C2H4K2N8O2 in P21/c
functional: r2SCAN+rVV10
average self-force constant of K: 41 N/m
average self-force constant of C: 839 N/m
average self-force constant of O: 513 N/m
average self-force constant of N: 587 N/m
average self-force constant of H: 250 N/m

α-dysprosium(III) sulfide
functional: r2SCAN
average self-force constant of Dy: 134 N/m
average self-force constant of S: 117 N/m